First-principles data

When CuSbCl4 (space group C2/m, No. 12) is calculated with PET-OMAD-S+D3(BJ) (machine-learned potential), the unit-cell volume is 271.0 Å³, the number of formula units Z is 2 and the volume per atom is 22.58 Å³.
When Al2MgO4 spinel (space group Fd-3m, No. 227) is calculated with LDA, the unit-cell volume (56 atoms) is 513.6 Å³.
When Hf2NbN3 (space group P-3m1, No. 164) is calculated with PET-OMAD-S (machine-learned potential), the unit-cell volume (Z = 1) is 66.57 Å³.
When NiCuZnAl (space group P4mm, No. 99) is calculated with r2SCAN, the unit-cell volume is 48.58 Å³ and the number of formula units Z is 1.
When Ba2In2Sn3 (space group C2/m, No. 12) is calculated with r2SCAN, the unit-cell volume is 455.3 Å³ and the number of atoms in the cell is 14.
When half-Heusler LiAlSi is calculated with r2SCAN, the unit-cell volume (12 atoms) is 207.2 Å³ and the volume per atom is 17.27 Å³.
When HfZrCN (space group Pmm2, No. 25) is calculated with LDA, the unit-cell volume is 94.42 Å³ and the number of formula units Z is 2.
When MnInO3 (space group P63cm) is calculated with r2SCAN+U, the unit-cell volume is 347.4 Å³ and the number of formula units Z is 6.
We ran r2SCAN on Pd3Sb (space group Pm-3m, No. 221) and found that its unit-cell volume is 65.12 Å³ and its number of formula units Z is 1.
We ran r2SCAN+rVV10 on Cs4RbBr5 (space group R-3m, No. 166) and found that its unit-cell volume (hexagonal axes) is 1134 Å³, its number of atoms in the cell is 30 and its volume per atom is 37.81 Å³.
When KBrF (space group I4/mmm, No. 139) is calculated with AM05, the unit-cell volume is 296.5 Å³ and the number of formula units Z is 4.
We ran r2SCAN on BaRuNiAs2 (space group I-4m2, No. 119) and found that its unit-cell volume is 205.8 Å³ and its number of formula units Z is 2.
We ran EAM (force field) on Fe2Pd3Ni (space group C2/m) and found that its unit-cell volume (12 atoms) is 159.4 Å³.
We ran PBEsol on Zr2Ge (space group I4/mcm, No. 140) and found that its unit-cell volume (12 atoms) is 233.3 Å³.
We ran PET-OMat-S (machine-learned potential) on TaMo3N4 (space group R-3m) and found that its unit-cell volume (hexagonal axes) is 249.0 Å³ and its number of formula units Z is 3.
We ran r2SCAN on SrGeS2 (space group P21/m) and found that its unit-cell volume is 233.7 Å³ and its number of formula units Z is 2.
We ran r2SCAN+rVV10 on SrCuScTe3 (space group Cmcm, No. 63) and found that its unit-cell volume is 659.8 Å³, its number of atoms in the cell is 24 and its volume per atom is 27.49 Å³.
We ran HISS+SOC on Cd2SeTe (space group P3m1) and found that its unit-cell volume is 378.5 Å³, its number of formula units Z is 3 and its volume per atom is 31.54 Å³.
When CsRbKBi (space group F-43m, No. 216) is calculated with r2SCAN+D3(BJ), the unit-cell volume (16 atoms) is 689.2 Å³ and the volume per atom is 43.08 Å³.
When half-Heusler ErNiSb (space group F-43m) is calculated with PBEsol, the unit-cell volume (Z = 4) is 244.3 Å³ and the volume per atom is 20.36 Å³.
When Pb3HfTi2O9 (space group P4mm, No. 99) is calculated with PBE, the unit-cell volume is 214.5 Å³, the number of formula units Z is 1 and the volume per atom is 14.30 Å³.
We ran r2SCAN+rVV10 on InTaS2 (space group P-3m1, No. 164) and found that its unit-cell volume is 165.8 Å³ and its number of atoms in the cell is 8.
We ran r2SCAN+rVV10 on ZrCl4 (space group I41/amd) and found that its unit-cell volume (20 atoms) is 449.2 Å³.
When TaRhPdAg (space group Pmmm, No. 47) is calculated with PET-MAD-S 1.6 (machine-learned potential), the unit-cell volume (4 atoms) is 62.53 Å³ and the volume per atom is 15.63 Å³.